{"compound": "As1 Ba1 Sc1", "space_group": "P4/nmm", "method": "r2SCAN+SOC", "conventional cell volume (Z = 2) [Å³]": 203.4}
{"compound": "Hg1 Mg1 Se4 Zn2", "space_group": "I-42m", "method": "PBEsol", "conventional cell volume [Å³]": 396.1, "number of formula units Z": 2}
{"compound": "β-MgPd3", "method": "SevenNet-0 (machine-learned potential)", "conventional cell volume (Z = 1) [Å³]": 62.95}
{"compound": "Al2 Mn1 V1", "space_group": "P4/mmm", "method": "LDA", "conventional cell volume (Z = 1) [Å³]": 51.62, "volume per atom [Å³]": 12.90}
{"compound": "Cd1 Se2 Te1 Zn2", "space_group": "P3m1", "method": "r²SCAN", "conventional cell volume (12 atoms) [Å³]": 319.6}
{"compound": "Si4 Ti1 Zr3", "space_group": "Pm", "method": "PET-OMAD-S (machine-learned potential)", "conventional cell volume [Å³]": 133.1, "number of atoms in the cell": 8, "volume per atom [Å³]": 16.64}
{"compound": "N1 Pm3 Tl1", "space_group": "Pm-3m", "method": "r2SCAN+rVV10", "conventional cell volume [Å³]": 121.4, "number of atoms in the cell": 5}
{"compound": "As4 Fe4 K1 Sr1", "space_group": "C2/m", "method": "SevenNet-0 (machine-learned potential)", "conventional cell volume [Å³]": 382.5, "number of formula units Z": 2}
{"compound": "K3 Sc2 Se6 V1", "space_group": "C2/m", "method": "r2SCAN+rVV10", "conventional cell volume [Å³]": 598.8, "number of atoms in the cell": 24}
{"compound": "CdSeO4·H2O", "space_group": "P21/c", "method": "r²SCAN", "conventional cell volume [Å³]": 417.6, "number of formula units Z": 4}
{"compound": "Co11 Hf1 Y1", "space_group": "Imm2", "method": "PBEsol", "conventional cell volume (Z = 2) [Å³]": 318.5}
{"compound": "Ca1 Gd1 Pt2", "space_group": "P4/mmm", "method": "r²SCAN", "conventional cell volume (Z = 1) [Å³]": 85.88, "volume per atom [Å³]": 21.47}
{"compound": "N1 Zr4", "space_group": "Pm-3m", "method": "SCAN", "conventional cell volume [Å³]": 94.40, "number of atoms in the cell": 5}
{"compound": "Cu5 I13 Ti2", "space_group": "P1", "method": "r2SCAN+rVV10", "conventional cell volume (20 atoms) [Å³]": 615.2, "volume per atom [Å³]": 30.76}
{"compound": "Lu1 N3 W1", "space_group": "Ama2", "method": "PET-OMAD-S (machine-learned potential)", "conventional cell volume (Z = 4) [Å³]": 278.9}
{"compound": "Al1 In1 N6 Sc2 Y2", "space_group": "Cm", "method": "r²SCAN", "conventional cell volume (24 atoms) [Å³]": 294.7}
{"compound": "Ag1 Cl2 Co1 Cs2 I4", "space_group": "C2/m", "method": "HSE06", "conventional cell volume [Å³]": 763.9, "number of atoms in the cell": 20}
{"compound": "Mg4 Se1 Te3", "space_group": "Cmmm", "method": "GAM", "conventional cell volume [Å³]": 419.1, "number of formula units Z": 2}
{"compound": "Fe1 Ir1 Zn6", "space_group": "Pmm2", "method": "HSE06", "remark": "not the ground state", "conventional cell volume (8 atoms) [Å³]": 112.6}
{"compound": "O4 Ta1 Ti1", "space_group": "I41md", "method": "HSE06", "conventional cell volume [Å³]": 272.2, "number of atoms in the cell": 24}
{"compound": "Co3 Ru1", "space_group": "P-6m2", "method": "PET-OMat-S (machine-learned potential)", "conventional cell volume [Å³]": 46.94, "number of atoms in the cell": 4}
{"compound": "Cu1 Rh2 Si1", "space_group": "Pnma", "method": "r²SCAN", "conventional cell volume [Å³]": 209.6, "number of formula units Z": 4}
{"compound": "Li2Co(CO3)2·4H2O", "space_group": "C2/c", "method": "r2SCAN+U+rVV10", "conventional cell volume (92 atoms) [Å³]": 759.0}
{"compound": "Hf4Ta2CN5", "space_group": "P-3m1", "method": "PBEsol", "conventional cell volume [Å³]": 133.8, "number of formula units Z": 1}
{"compound": "O6 Si2 Sn1", "space_group": "C222", "method": "PBEsol", "conventional cell volume [Å³]": 294.2, "number of formula units Z": 2}
{"compound": "Mg1 Se2", "space_group": "Pnnm", "method": "r2SCAN+rVV10", "conventional cell volume (6 atoms) [Å³]": 137.4}
{"compound": "Au3 Pd4", "space_group": "I4/mmm", "method": "r²SCAN", "conventional cell volume (14 atoms) [Å³]": 226.2}
{"compound": "Ca1 La1 Rh2", "space_group": "Fm-3m", "method": "HSE12s+SOC", "conventional cell volume (16 atoms) [Å³]": 340.2, "volume per atom [Å³]": 21.26}
{"compound": "Au1 Br6 Cu1", "space_group": "R-3", "method": "HSE06", "conventional cell volume (hexagonal axes, 24 atoms) [Å³]": 658.8}
{"compound": "Ba3 O9 Ti2 Zr1", "space_group": "P4mm", "method": "SevenNet-l3i5 (machine-learned potential)", "conventional cell volume [Å³]": 210.2, "number of formula units Z": 1}
{"compound": "CsZnAs", "space_group": "P4/nmm", "method": "r²SCAN", "conventional cell volume (Z = 2) [Å³]": 172.3}
{"compound": "Na1 O3 Ru1", "space_group": "Pnna", "method": "r²SCAN", "conventional cell volume (Z = 4) [Å³]": 235.2}